DFT results

At the G₀W₀@r²SCAN level, beryllium fluoride (BeF$_{2}$) (R$\bar{3}$m) shows a bandgap calculated with G0W0 of 14.10 eV. At the G₀W₀@r²SCAN level, Sn$_{3}$GeO$_{8}$ (Immm) shows a bandgap calculated with G0W0 of 2.98 eV. According to G₀W₀@r²SCAN, orthorhombic potassium perchlorate has a bandgap calculated with G0W0 of 10.28 eV. In experiments on it, the band gap is 6.0 eV (approximate value). At the G₀W₀@r²SCAN level, Bi$_{2}$GeS$_{4}$ (R$\bar{3}$m) shows a bandgap calculated with G0W0 of 1.12 eV. At the G₀W₀@r²SCAN level, chalcopyrite BeGeAs$_{2}$ shows a bandgap calculated with G0W0 of 1.44 eV. At the G₀W₀@r²SCAN level, W$_{2}$Ta$_{2}$Sc$_{3}$RbO$_{16}$ (P2/c) shows a bandgap calculated with G0W0 of 5.44 eV. At the G₀W₀@r²SCAN level, cadmium phosphorus triselenide (Cd$_{2}$P$_{2}$Se$_{6}$) (R$\bar{3}$) shows a bandgap calculated with G0W0 of 2.39 eV. When it is measured, the band gap is 2.28 eV (rhombohedral).